Computed values

We ran LDA on rocksalt germanium monosulfide in Fm-3m, no. 225 and found that its volume of the unit cell is 147.9 Å³, its number of atoms in the cell is 8 and its volume per atom is 18.49 Å³.